First-principles data

When InZn4Ba5 (P4/mmm) is calculated with DFT (r2SCAN), the interband ε2 (0.5 eV) is 46, the interband ε2 (0.75 eV) is 33, the interband ε2 (1 eV) is 25, the interband ε2 (1.25 eV) is 17, the interband ε2 (1.5 eV) is 13 and the interband ε2 (2 eV) is 14.
We ran hybrid DFT (HSE06) on Sr2Pb2Ge2Sb3As (Cm) (remark: doubtful: it includes the strain energy of another functional's geometry) and found that its energy of mixing from Sr2Ge4Sb3As and Sr2Pb4Sb3As in the Cm structure is 22.04 meV/atom.
We ran MS0 on YCu4Zn2 (I4/mmm) (+1.5% biaxial strain in the (001) plane) and found that its density of states within about 0.2 eV of the Fermi level is 0.452 states/eV per atom.
When wurtzite-derived cadmium germanium nitride is calculated with DD-r2SCANH with spin-orbit coupling, the excess of the least direct gap over the band gap by DD-r2SCANH is 0.00 eV.
We ran DFT (r2SCAN) on PtMoTi2 (Fm-3m) and found that its formation energy is -0.70 eV/atom.
When Ti3HfC2As2 (P3m1) is calculated with MACE-MPA-0 (machine-learned potential), the lowest optical phonon at the zone centre (negative if imaginary) is 88.12 cm⁻¹.
We ran r2SCAN+rVV10 on an AuIn2 (111) contact to monolayer Sb2Te3 and found that its unrelaxed work of separation is 0.480 J/m², its spacing is 2.76 Å, its work function of the contact is 4.13 eV and its change of vacuum level on adding the sheet is 0.144 eV.
When Ti2CuSb3 (P-4m2) is calculated with PET-OMAD-S (machine-learned potential), the elastic constant C44 is 46.79 GPa, the Poisson's ratio (Hill average) is 0.292, the longitudinal speed of sound in a polycrystal is 4.639 km/s, the transverse speed of sound in a polycrystal is 2.515 km/s and the elastic Debye temperature is 312.3 K.